Simulation summary

We ran r²SCAN on Nb4V12BeB9 (P4/mcc) and found that its volume is 11 Å^3/atom.
We ran r²SCAN on the amorphous SiO₂/largely crystalline HfO₂ stack with an Sn–Sr oxide layer, 75% Sn and 25% Sr (remark: a learned potential made the glass) and found that its change in threshold voltage is -0.288 V, its increase in stack thickness is 2.699 Å and its formation energy E_f per cation (crystalline oxide reference) is 0.205 eV.
We ran r²SCAN+rVV10 on Ca₄Te₃S (P2/c) and found that its Pugh's ratio B/G is 1.50, its speed of sound (longitudinal) is 4.62 km s⁻¹, its transverse elastic wave velocity v_t is 2.74 km s⁻¹, its Debye velocity is 3.04 km s⁻¹, its T_Debye is 292 K and its minimum lattice thermal conductivity is 0.59 W/mK.
When ZnPt₃La₂ (Fmmm) is calculated with r²SCAN, the real part of the relative permittivity at 633 nm is 4.7 and the Im(ε) at 633 nm is 14.